First-principles data

crystal	symmetry	method	remark	bulk over shear modulus	longitudinal sound speed [km/s]	transverse sound speed [km/s]	mean sound speed [km/s]	Debye temperature [K]	minimum lattice thermal conductivity [W/(m K)]
MgCoTeO$_6$	#163	r2SCAN+U	-	1.83	6.68	3.75	4.18	567	1.6
ScCoGa$_5$	#123	r²SCAN	metallic, and in good metals electrons carry most of the heat	1.74	5.22	2.98	3.31	393	0.99
Nb$_2$Mn$_4$Si$_5$	#72	r²SCAN	metallic, and in good metals electrons carry most of the heat	1.51	6.85	4.07	4.50	567	1.5
Zr4Cu2S	C2/m	r²SCAN	metallic, and in good metals electrons carry most of the heat	2.51	5.38	2.75	3.08	344	0.85